Calculated properties

## BaCaZnS3 (Cmcm)
r2SCAN results
cell volume V (24 atoms): 592.1 Å³
volume per atom: 24.67 Å³

## VTaO$_5$ (P2$_1$/m, #11)
PBE results
cell volume V (Z = 2): 183.9 Å³
volume per atom: 13.14 Å³

## Sb$_2$GaAs$_3$ (P3m1, #156)
PBEsol results
volume of the conventional unit cell: 173.5 Å³
number of atoms in the cell: 6

## TaLiN$_2$ (I$\bar{4}$2d, #122)
vdW-DF-cx results
volume of the conventional unit cell (Z = 4): 210.9 Å³
volume per atom: 13.18 Å³